| formula | space group | system | theory | largest Y–ligand distance in the first coordination shell [Å] | out-of-plane strain normal to (001) [%] |
|---|---|---|---|---|---|
| Y3SiN | Cmcm | -0.5% biaxial strain in the (001) plane | r²SCAN | 2.456 | 0.306 |